Computed values

Q: What does r²SCAN give for Ti5SiSb3 [P63/mcm]?
A: The L* (CIELAB colour) is 74, the a* is 0.00, the CIE b* is 2 and the C* is 2.

Task: estimate the HSE06+D3(BJ) result for Hf2 S4 Se2 Ti1 [Cm].
Answer: frequency of the lowest Γ-point optical mode (negative values denote imaginary frequencies) 59.07 cm-1

Q: What does r²SCAN+rVV10 give for BaAg2SnTeSe3 [P1] (remark: without LO-TO splitting)?
A: The highest Γ-point phonon frequency is 235 cm-1.

Task: estimate the r²SCAN result for Pd [Fm-3m].
Answer: electron-phonon resistivity at 300 K 9.5 μΩ·cm
In the lab, Pd (Fm-3m) shows a resistivity of 11 μΩ cm (bulk).

Q: What does r²SCAN give for N1 Sr1 [C2/m] (+2.25% shear, axes [100] and [010])?
A: The D(E) averaged from about 0.2 eV below to about 0.2 eV above EF is 0.499 states/eV per atom, the energy difference ΔE with respect to the unstrained lattice is 0.675 meV per atom and the shear stress is 0.447 GPa.

Task: estimate the r²SCAN+rVV10 result for W(110) in contact with Mo2C(101).
Answer: interfacial cleavage energy 4.85 J/m², effective work of adhesion min(W_sep, 2γ_metal) 4.85 J/m², equilibrium contact angle 76.2 deg and equilibrium interface separation deq 1.58 Å

Task: estimate the r²SCAN result for Al1 P1 Si1 [R3m] (remark: signs depend on the cell's orientation).
Answer: electro-optic coefficient r33 1.20 pm/V, electro-optic coefficient r13 -0.14 pm/V, electro-optic coefficient r51 -0.11 pm/V and electro-optic coefficient r22 -0.05 pm/V

Q: What does r²SCAN give for C6H18Cl2N2O2Zn [P21]?
A: The r²SCAN bandgap excluding SOC is 5.39 eV.

Q: What does r²SCAN+rVV10 give for Ag1 K5 O2 S1 [P4/mmm]?
A: The average Bader volume per K atom is 21.8 Å³, the average Bader volume per Ag atom is 38.8 Å³, the average Bader volume per O atom is 16.8 Å³ and the average Bader volume per S atom is 46.0 Å³.

Task: estimate the r²SCAN result for Al2 Cu2 Ir1 Pd1 Ti2 [P-4m2].
Answer: average Ti Bader charge 1.47 e, average Ir Bader charge -2.84 e, average Pd Bader charge -2.04 e, average Cu Bader charge -0.67 e and average Al Bader charge 1.64 e

Task: estimate the r²SCAN+rVV10 result for NbTeSe [P3m1].
Answer: plasma frequency 3.72 eV, root-mean-square Fermi velocity 4.26 ×10⁵ m/s, resistivity–mean free path product (ρλ) 15.9 ×10⁻¹⁶ Ω m², ωp,min 2.32 eV, max. plasma freq. 4.25 eV and resistivity × MFP along the best axis 12.6 ×10⁻¹⁶ Ω m²

Q: What does r²SCAN give for Ag1 In12 La4 [Im-3m]?
A: The bulk modulus K is 59 GPa.

Q: What does r²SCAN give for amorphous Al2O3 with a Tc overlayer (remark: a learned potential made the glass)?
A: The work function Φ of the detached electrode is 4.176 eV and the rigid work of separation is 2.146 J/m².

Q: What does PET-MAD-S 1.6 (machine-learned potential) give for Ti5VC3N3 [P3m1]?
A: The frequency of the lowest Γ-point optical mode (negative values denote imaginary frequencies) is 120.0 cm-1.

Q: What does PET-MAD-S 1.6+D3(BJ) (machine-learned potential) give for B1 Ba1 S4 Y1 [C2/m] (remark: without LO-TO splitting)?
A: The highest Γ-point phonon frequency is 890 cm-1.

Task: estimate the r²SCAN result for Aurivillius-phase SrBi2Ta2O9 [Cmc21].
Answer: net spin moment 0.00 μB per atom

Q: What does M06-SX give for Ba1 Bi1 P1 Sr2 [P4/mmm] (remark: doubtful: the gap is so narrow that the bands may be crossed or inverted)?
A: The calculated band-gap energy is 0.13 eV.

Q: What does r²SCAN+rVV10 give for F-43m ZnTe(110) on F-43m LiZnN(110)?
A: The work of separation (WoS) is 0.78 J/m², the shortest interfacial contact distance is 1.97 Å and the dipole potential step across the interface is 1.57 eV.

Q: What does r²SCAN give for Ga1 Mn3 Ti2 [P63/mmc] (remark: the magnetic order is undecided)?
A: The maximum local magnetic moment is 2.94 μB, the μ_0M_s is 0.00 T and the absolute value of the spin polarization at EF is 0.00 %.

Q: What does a hydrogen-like model (on r²SCAN's band mass) give for the Nb_Sn defect in cassiterite (SnO2) (remark: a hydrogen-like estimate)?
A: The HSE06 donor charge transition level below the conduction band minimum is 0.02 eV and the HSE06 energy separation between the deepest defect level and the nearest band edge is 0.02 eV.

Task: estimate the HSE result for Cs3CuSn4 [Pmmn] (temperature: 300).
Answer: BTE-calculated κ_latt in the direction of easiest heat flow at room temperature (DFT-HSE06) 0.62 W m-1 K-1, isotropic average of κl at room temperature in the absence of isotopic disorder (HSE06 Boltzmann transport calculation) 0.37 W m-1 K-1, proportion of heat-carrying phonon scattering due to 4-phonon interactions at room temperature (Peierls-Boltzmann equation, HSE06 hybrid functional) 17.6 %, thermal-conductivity-weighted median phonon mean free path at room temperature from HSE06 BTE calculations 8.0 nm, aa component of the lattice thermal conductivity tensor at room temperature (phonon Boltzmann equation, DFT-HSE06) 0.26 W m-1 K-1 and lattice thermal conductivity κb at room temperature from HSE06 BTE calculations 0.22 W m-1 K-1

Q: What does r²SCAN give for LiCaYS3 [C2/m]?
A: The electron m* (∥ b) is 0.30 m_e, the c-axis electron effective mass is 0.38 m_e and the effective mass of electrons normal to the (100) plane is 1.1 m_e.

Task: estimate the r²SCAN+rVV10 result for TaN(11-20) (P-6m2) on top of triclinic CaGe2O5(10-1) (remark: this method failed a lab check: work of separation).
Answer: work of separation (WoS) 3.10 J/m²

Task: estimate the HSE result for a (11-20)-oriented surface of hcp YH3 [P63cm] (a half-occupied layer of H termination above 3 H, from the bulk band edges).
Answer: VBM depth below vacuum 4.64 eV

Q: What does r²SCAN+DMFT at 600 K with a fixed double counting, paramagnetic give for La2NiCu3 [Pmm2]?
A: The DMFT gap in the paramagnetic phase is 0.0 eV, the DMFT quasiparticle mass enhancement m*/mb is 1.04, the largest equal-time local moment along one axis in DMFT is 0.95 μB and the maximum persistent local moment μ_loc (one Cartesian component, paramagnetic DMFT) is 0.04 μB.

Task: estimate the LDA (VWN) result for Cu4 Ir1 Pt5 [P4/mmm].
Answer: calculated band-gap energy 0.00 eV

Task: estimate the r²SCAN result for orthorhombic KSCN.
Answer: bulk modulus K 19 GPa

Q: What does r²SCAN+U give for Lu1 Ni1 O3 [P21/c] (remark: without LO-TO splitting)?
A: The highest Γ-point phonon frequency is 604 cm-1.

Task: estimate the r²SCAN result for Hf2 Ni4 P4 Zr1 [Pm].
Answer: imaginary part of the dielectric constant due to interband transitions at 3 eV 13 and imaginary part of the dielectric constant due to interband transitions at 5 eV 9.8

Q: What does HSE give for B2 Ir3 Pu1 [P6/mmm]?
A: The net spin moment is 0.90 μB per atom.

Q: What does r²SCAN+rVV10 give for I1 Sb1 Sr1 Zn1 [R-3m]?
A: The splitting of the top two valence bands is 0.00 eV.

Task: estimate the r²SCAN+rVV10 result for tetragonal ZrSiSe(001) on top of orthorhombic Bi2S3(100).
Answer: shortest interfacial contact distance 3.24 Å and dipole potential step across the interface 0.07 eV